We ran r2SCAN on tetragonal Sc9In2Al (P4/mmm) and found that its magnetisation is 0.24 T and its spin polarisation at Fermi level is 66 %.
We ran r2SCAN+rVV10 on monoclinic CdBr (C2/m) and found that its mean electron mass is 0.55 electron masses.
When trigonal Gd2SiCl2 (P-3m1) is calculated with HSE06, the calculated layer band gap is 0.40 eV.
When tetragonal Sr2OTe (P4/nmm) is calculated with PBEsol, the static permittivity is 13.7.
When Ba2TeSe4 (P21/m) is calculated with r2SCAN+rVV10, the energy above hull is 61 meV/atom, the cohesive energy is 3.90 eV/atom, the density is 5.34 g/cm³ and the formation energy with spin-orbit coupling is -1.358 eV/atom.
We ran HSE06 on monoclinic C10H8Er2N4O14S (C2/c) (remark: 4f levels left out) and found that its calculated band gap is 4.64 eV.
When rhombohedral AgCrTe2 (R3m) (temperature: 300 K) is calculated with r2SCAN+rVV10, the cubic forces at classical thermal displacements percent of harmonic is 22, the four phonon percent of heat carrying phonons scattering is 28 and the tunnelling percent of conductivity is 7.
We ran HSE06 on monoclinic Rb3PaV2Te6 (C2/m) and found that its calculated band gap is 1.90 eV.
We ran r2SCAN+rVV10 on monoclinic Sc2OI3 (C2/m) and found that its energy of formation is -2.07 eV per atom.
We ran r2SCAN+rVV10 on monoclinic Y6SbAs2Se3 (C2/m) and found that its absorption of a small sphere in water (400 to 700 nm) is 10 μm²/μm³ and its absorption of a small sphere in water (700 to 1350 nm) is 24 μm²/μm³.
We ran r2SCAN on a complex of a C dopant on an O site and a C dopant on an O site (C_O–C_O) in m-ZrO2 (remark: C_O–C_O(+6) may not be converged; a level of C_O–C_O may be missing) and found that its binding energy (positive if they attract) (C_O(+3) + C_O(+3) → C_O–C_O(+6)) is 1.86 eV.
When Li6Ni2O7 (P-1) is calculated with r2SCAN+U, the electrons per atom (filled shells, Ni 3d) is 8.0, the band centre from the valence band top (filled shells, Ni 3d) is -3.81 eV, the electrons per atom (filled shells, O 2p) is 5.1 and the band centre from the valence band top (filled shells, O 2p) is -2.40 eV.